DFT results

Q: What does DFT-r2SCAN give for zincblende BeSe?
A: The conventional cell volume is 137.6 Å³ and the number of formula units Z is 4.

Task: estimate the DFT-r2SCAN result for hexagonal Fe3AuB2 [P6/mmm, hexagonal].
Answer: conventional cell volume (Z = 1) 65.34 Å³ and volume per atom 10.89 Å³

Task: estimate the vdW-DF-cx result for PbHgTe2 [R-3m].
Answer: conventional cell volume (hexagonal axes, Z = 3) 369.3 Å³

Q: What does DFT-r2SCAN give for CrB-type CaSi [Cmcm, orthorhombic]?
A: The conventional cell volume is 190.1 Å³ and the number of atoms in the cell is 8.

Task: estimate the DFT-r2SCAN result for NiAs-type BaO [P63/mmc].
Answer: conventional cell volume 82.17 Å³ and number of atoms in the cell 4

Task: estimate the DFT-PBEsol result for ilmenite-type MgSnO3 [R-3].
Answer: conventional cell volume (hexagonal axes) 348.6 Å³, number of atoms in the cell 30 and volume per atom 11.62 Å³

Q: What does PBEsol+D3(BJ) give for tetragonal ordered CsCaAs0.5Sb0.5 [P4mm, tetragonal]?
A: The conventional cell volume is 218.7 Å³, the number of atoms in the cell is 6 and the volume per atom is 36.46 Å³.

Q: What does DFT-PBEsol give for cubic Ru [Fm-3m, cubic]?
A: The conventional cell volume is 53.47 Å³ and the number of atoms in the cell is 4.

Task: estimate the SOGGA result for Sc6Pt4AlGa [C2/m].
Answer: conventional cell volume 438.4 Å³, number of atoms in the cell 24 and volume per atom 18.27 Å³

Q: What does DFT-PBEsol give for monoclinic Sr2CaV2O8 [Cm, monoclinic]?
A: The conventional cell volume is 350.6 Å³ and the number of formula units Z is 2.

Task: estimate the DFT-PBEsol result for AgSbS2 [C2/c].
Answer: conventional cell volume 331.2 Å³ and number of formula units Z 4

Q: What does DFT-r2SCAN give for monoclinic Cu4MgO3 [P2, monoclinic]?
A: The conventional cell volume is 407.4 Å³ and the number of atoms in the cell is 32.

Q: What does DFT-PBEsol give for hexagonal Sc2MnO3S [P-6m2, hexagonal] (remark: doubtful)?
A: The conventional cell volume is 106.0 Å³ and the number of atoms in the cell is 7.

Task: estimate the DFT (LDA) result for cubic GaSe [Fm-3m, cubic].
Answer: conventional cell volume 156.9 Å³ and number of formula units Z 4

Task: estimate the r2SCAN+rVV10 result for 4H-PbI2 [P63mc].
Answer: conventional cell volume 254.6 Å³ and number of atoms in the cell 6

Q: What does r2SCAN+D4 give for trigonal CuTe [P3m1, trigonal]?
A: The conventional cell volume (Z = 3) is 140.3 Å³.